Computed values

crystal; symmetry; functional; result
hexagonal TiRh; P-6m2; revPBE; "unit cell volume 31.23 Å³; number of atoms in the cell 2"
monoclinic LaY3TeSe3At4; Cm; PET-MAD-S 1.6+D3(BJ) (machine-learned potential); "unit cell volume 883.7 Å³; number of atoms in the cell 24"
monoclinic AuAlS2; C2/m; SG4; "unit cell volume (Z = 2) 151.0 Å³; volume per atom 18.87 Å³"
GeTi2O6; C2; MACE-MPA-0 (machine-learned potential); "unit cell volume 327.3 Å³; number of atoms in the cell 18; volume per atom 18.18 Å³"
tetragonal Pt5SbSi; P4/mmm; r2SCAN+rVV10+SOC; "unit cell volume 111.5 Å³; number of atoms in the cell 7"
trigonal Be2AlF7; P312; r2SCAN meta-GGA; "unit cell volume (Z = 1) 115.9 Å³; volume per atom 11.59 Å³"
tetragonal NaAs; P4/mmm; r2SCAN meta-GGA; "unit cell volume 39.48 Å³; number of formula units Z 1"
GeH3Cl; Cmc21; r2SCAN+D3(BJ); "unit cell volume 317.4 Å³; number of atoms in the cell 20"